Simulation summary

compound  space group  theory  remark  result
Al2NP  R3m  PET-MAD-S 1.6+D3(BJ) (machine-learned potential)  -  unit cell volume (hexagonal axes) 176.5 Å³; number of atoms in the cell 12; volume per atom 14.71 Å³
Mg2CoO3  Immm  PBEsol  not the ground state  unit cell volume 110.9 Å³; number of formula units Z 2; volume per atom 9.242 Å³
rhombohedral MgZnSe2  R3m  LDA  -  unit cell volume (hexagonal axes) 563.9 Å³; number of formula units Z 6; volume per atom 23.49 Å³
tetragonal Sr2HfSnO6  P4/m  PBEsol  -  unit cell volume 133.9 Å³; number of formula units Z 1
monoclinic LiBaIn3N4  Cm  r²SCANh  -  unit cell volume (Z = 2) 277.4 Å³
MgAlS4  P-1  r²SCAN  -  unit cell volume 216.4 Å³; number of formula units Z 2; volume per atom 18.03 Å³
trigonal Au4Ga3P3  P3m1  HSE06  -  unit cell volume (10 atoms) 188.1 Å³; volume per atom 18.81 Å³
cubic CoS  F-43m  r²SCAN+rVV10  -  unit cell volume 139.2 Å³; number of atoms in the cell 8
tetragonal K2NaScF6  I4/m  r²SCAN  -  unit cell volume (20 atoms) 298.8 Å³
Ga2C  C2  r²SCAN  -  unit cell volume 2356 Å³; number of atoms in the cell 144; volume per atom 16.36 Å³
LuCrO3  Pnma  PBE+U  -  unit cell volume 218.8 Å³; number of atoms in the cell 20; volume per atom 10.94 Å³
orthorhombic NiInGe  Cmce  r²SCAN  -  unit cell volume (24 atoms) 399.1 Å³
tetragonal CeIr2Ge2  P4/nmm  PBE  -  unit cell volume 184.5 Å³; number of formula units Z 2; volume per atom 18.45 Å³
Sc2Cu2Al2InSn  Cmmm  PBEsol  -  unit cell volume (Z = 2) 278.4 Å³
trigonal SnPb2Se3  P-3m1  SevenNet-l3i5 (machine-learned potential)  -  unit cell volume (Z = 1) 176.1 Å³
cubic TlIn3P4  P-43m  r²SCAN+rVV10  -  unit cell volume 206.9 Å³; number of atoms in the cell 8